Computed values

crystal  symmetry  functional  remark  computed energy band gap [eV]
Cs3Tb3PuS8  R-3m, No. 166  HSE06  4f levels left out  1.9
ScIr4B  P6/mmm, No. 191  r2SCAN  -  0.0
Sr3AsN  C2/m, No. 12  r2SCAN+rVV10  -  0.7
FeAl4O7  Cmcm, No. 63  HSE06  -  3.1